Calculated properties

- AlInF4 (P4/mmm, No. 123): DFT (r2SCAN) r2SCAN gap without SOC 3.50 eV